{"formula": "NaScHf2S6", "sg": "P-31m", "xc": "r²SCAN", "cell volume [Å³]": 242.2, "number of atoms in the cell": 10, "volume per atom [Å³]": 24.22}
{"formula": "IrCo2Re", "sg": "Cmcm", "xc": "r²SCAN", "unit cell volume (16 atoms) [Å³]": 198.4}
{"formula": "niobium(IV) oxide", "sg": "Pbca", "xc": "r²SCAN", "volume of the unit cell [Å³]": 262.3, "number of formula units Z": 8}
{"formula": "FeTlO3", "sg": "R-3c", "xc": "PET-OMat-S (machine-learned potential)", "volume of the unit cell (hexagonal axes, Z = 6) [Å³]": 362.7}
{"formula": "Li7SbO6", "sg": "R3", "xc": "PET-OMAD-S+D3(BJ) (machine-learned potential)", "cell volume V (hexagonal axes) [Å³]": 373.8, "number of atoms in the cell": 42}
{"formula": "ruthenium monoboride", "sg": "P63/mmc", "xc": "r²SCAN", "volume of the unit cell [Å³]": 40.32, "number of atoms in the cell": 4}
{"formula": "NaSb", "sg": "P21/c", "xc": "r2SCAN-L", "volume of the conventional unit cell (16 atoms) [Å³]": 463.7}
{"formula": "rock-salt chromium mononitride", "sg": "Fm-3m", "xc": "GGA-PBEsol", "conventional cell volume [Å³]": 66.30, "number of formula units Z": 4}
{"formula": "BaIn3Sn", "sg": "I4mm", "xc": "GGA-PBEsol", "unit cell volume [Å³]": 301.6, "number of formula units Z": 2}
{"formula": "beta-indium(II) selenide", "xc": "rev-vdW-DF2", "conventional cell volume [Å³]": 237.0, "number of atoms in the cell": 8}
{"formula": "GaIn6P2As5", "sg": "R3m", "xc": "GGA-PBEsol", "cell volume V (hexagonal axes, 42 atoms) [Å³]": 1118, "volume per atom [Å³]": 26.61}
{"formula": "Hf2ZrPb3O9", "sg": "P-3m1", "xc": "MACE-MPA-0 (machine-learned potential)", "conventional cell volume [Å³]": 219.4, "number of formula units Z": 1}
{"formula": "In3GaAlAs5", "sg": "R3m", "xc": "GFN1-xTB (tight binding)", "cell volume V (hexagonal axes) [Å³]": 760.9, "number of formula units Z": 3}
{"formula": "gallium(III) arsenide", "sg": "P63/mmc", "xc": "MACE-MPA-0 (machine-learned potential)", "unit-cell volume (4 atoms) [Å³]": 78.01}
{"formula": "α-magnesium metal", "xc": "r²SCAN", "unit cell volume (2 atoms) [Å³]": 44.80, "volume per atom [Å³]": 22.40}
{"formula": "Eu2CsCl5", "sg": "I4/mcm", "xc": "r2SCAN+rVV10", "volume of the unit cell [Å³]": 924.8, "number of atoms in the cell": 32}
{"formula": "dichromium triselenide", "sg": "P-31c", "xc": "r²SCAN", "conventional cell volume [Å³]": 409.4, "number of formula units Z": 4, "volume per atom [Å³]": 20.47}
{"formula": "Zn3CdTa2N6", "sg": "C2", "xc": "PET-OMAD-S (machine-learned potential)", "cell volume V [Å³]": 285.8, "number of formula units Z": 2}
{"formula": "RbSrCO3F", "sg": "P-6m2", "xc": "PET-OMAD-S (machine-learned potential)", "unit cell volume (7 atoms) [Å³]": 114.7, "volume per atom [Å³]": 16.38}
{"formula": "GaNbO4", "sg": "Pnc2", "xc": "r²SCAN", "volume of the conventional unit cell (Z = 2) [Å³]": 127.7, "volume per atom [Å³]": 10.64}
{"formula": "SrCu2S2", "sg": "I4/mmm", "xc": "optPBE-vdW", "cell volume V [Å³]": 183.6, "number of atoms in the cell": 10}
{"formula": "Al3GaP2As2", "sg": "Amm2", "xc": "GGA-PBEsol", "volume of the conventional unit cell (16 atoms) [Å³]": 344.8, "volume per atom [Å³]": 21.55}
{"formula": "TiSnHf2O8", "sg": "Cmm2", "xc": "HSE", "unit cell volume (24 atoms) [Å³]": 284.7}
{"formula": "Cu4Mg2S3Te3", "sg": "P3m1", "xc": "GGA-PBEsol", "cell volume [Å³]": 268.5, "number of formula units Z": 1}
{"formula": "Pb2SbTe2Se", "sg": "Pm", "xc": "r2SCAN+rVV10", "unit cell volume (12 atoms) [Å³]": 393.0, "volume per atom [Å³]": 32.75}
{"formula": "SrAl", "sg": "Cmcm", "xc": "MS1", "remark": "doubtful: it relaxed to a cell whose proportions differ from the given one's by over 8%", "unit cell volume (8 atoms) [Å³]": 268.3}
{"formula": "CuTaS2", "sg": "P-3m1", "xc": "r²SCAN", "unit cell volume (8 atoms) [Å³]": 135.6}
{"formula": "ordered GeS0.5Se0.5", "sg": "Pmc21", "xc": "DFT-LDA", "unit cell volume [Å³]": 164.0, "number of atoms in the cell": 8}
{"formula": "V4WSc", "sg": "F-43m", "xc": "GGA-PBEsol", "volume of the conventional unit cell [Å³]": 351.9, "number of formula units Z": 4}
{"formula": "HgSCNCl", "sg": "Pnma", "xc": "r2SCAN+D4", "conventional cell volume [Å³]": 431.8, "number of formula units Z": 4, "volume per atom [Å³]": 21.59}
{"formula": "TlSnAsTe3", "sg": "P21/m", "xc": "r2SCAN+rVV10", "conventional cell volume (12 atoms) [Å³]": 399.2}
{"formula": "Tm3SmNa4Te8", "sg": "R-3m", "xc": "r2SCAN+rVV10", "unit cell volume (hexagonal axes) [Å³]": 1475, "number of atoms in the cell": 48}